| Compound | Space group | Theory | Remark | Result |
|---|---|---|---|---|
| ErCrTeO6 | P-31c | DFT-HSE06 | 4f moments left out | total magnetization 0.00 μB per formula unit |
| MnPt4Pd3 | I4/mmm | DFT-PBEsol | - | total spin moment per formula unit 4.74 μB |
| Nd3S2Br5 | Pnma | r²SCAN+rVV10 | 4f moments left out | magnetic moment 0.00 μB per formula unit |
| FeRh4Zn2Ge | P4/mmm | DFT-r2SCAN | - | total magnetic moment 4.57 μB per formula unit |
| cesium potassium manganese oxide (CsK2MnO4) | No. 121 | r²SCAN+U | - | net moment 0.00 μB/formula unit |
| intermetallic CoIr2 | No. 164 | DFT-PBEsol | other calculations of this phase find no net moment | M_tot per f.u. 1.56 Bohr magnetons |
| TiTcO4 | I-4m2 | r²SCAN+U | - | total spin moment 0.00 μB per formula unit |
| K3CuAg2As2 | C2/m | DFT-r2SCAN | - | net magnetic moment 0.00 μB per formula unit |
| As8 Cd1 Ga6 Ge1 | No. 216 | DFT (LDA) | - | magnetic moment 0.00 μB per formula unit |
| Li1 N1 O1 Si1 | No. 29 | DFT-r2SCAN | - | net magnetic moment 0.00 μB per formula unit |
| FePtNi2 | Pmmm | DFT-PBEsol | another spin order may be lower | total spin moment per formula unit 4.34 μB |
| lithium lutetium telluride (LiLuTe2) | No. 164 | DFT-HSE06 | - | magnetic moment per formula unit 0.00 μB |
| intermetallic La3Fe2RuCo6 | No. 12 | DFT-PBEsol | doubtful: it relaxed to a cell whose proportions differ from the given one's by over 8%; another spin order may be lower | net moment 8.26 μB/formula unit |
| Ca1 Hg1 P4 Si2 | No. 82 | r²SCANh | - | total magnetization 0.00 μB per formula unit |
| intermetallic TaMnIrNi | No. 47 | DFT (LDA) | another spin order may be lower | magnetic moment per formula unit 2.03 μB |
| HfFePt2 | P4/mmm | DFT-r2SCAN | - | total magnetic moment 2.10 μB/formula unit |